Simulation summary

monoclinic La$_2$Mg$_3$Co$_2$Al (Cm, no. 8) by r2SCAN => ε$_2$ at 3 eV excluding the intraband (Drude) term 13, ε$_2$ at 5 eV excluding the intraband (Drude) term 5.5
BaMg2Pb2 (P4/nmm), holes by HSE06 + spin-orbit coupling => S (900 K, doping 1e+18 cm⁻³) -45 μV K⁻¹, S (900 K, doping 1e+19 cm⁻³) -45 μV K⁻¹, S (900 K, doping 1e+20 cm⁻³) -48 μV K⁻¹, S (900 K, doping 1e+21 cm⁻³) -58 μV K⁻¹
orthorhombic Al$_4$InP$_2$Sb$_3$ (Imm2, no. 44), uniaxially strained by +1.5% along [001] by MACE-MPA-0 (machine-learned potential) => V/N 27 A^3/atom
orthorhombic Sr$_3$Sn$_4$ (Immm, no. 71) by r2SCAN => CIELAB lightness L* 71, CIELAB a* -2, b* value -6, chroma in the CIE L*a*b* colour space 7
SnW2O8 (P2/c), at 600 K by r2SCAN => lattice heat conductivity 4.4 W m-1 K-1, lattice thermal conductivity without isotope scattering 4.4 W m-1 K-1, lattice thermal conductivity of a polycrystal with 100 nm grains 3.0 W m-1 K-1, thermal diffusivity of the lattice 1.4 mm²/s, isochoric heat capacity per unit volume 3.04 MJ/(m³ K), anharmonic phonon linewidth as a percentage of phonon frequency (weighted by heat capacity) 3.1
tetragonal Ba$_2$SrHf$_2$O$_7$ (I4/mmm, no. 139), conduction electrons by r²SCAN + spin-orbit coupling => S (300 K, doping 1e+18 cm⁻³) -574 μV K⁻¹, S (300 K, doping 1e+19 cm⁻³) -380 μV K⁻¹, S (300 K, doping 1e+20 cm⁻³) -205 μV K⁻¹, S (300 K, doping 1e+21 cm⁻³) -49 μV K⁻¹
Y3InP (Pnma) by r²SCAN+rVV10 => Fermi-level DOS projected onto Y 4d orbitals (per eV per Y atom) 0.78, Fermi-level DOS projected onto In 5s orbitals (per eV per In atom) 0.009, Fermi-level DOS projected onto In 5p orbitals (per eV per In atom) 0.25, Fermi-level DOS projected onto P 3p orbitals (per eV per P atom) 0.050
monoclinic Na$_2$PdF$_5$ (P2$_1$/c, no. 14) by r²SCAN+rVV10 => largest atomic magnetic moment 0.56 μB, saturation magnetisation μ_0M_s 0.00 T, FM stabilisation energy against the most favourable competing order -59 meV per magnetic atom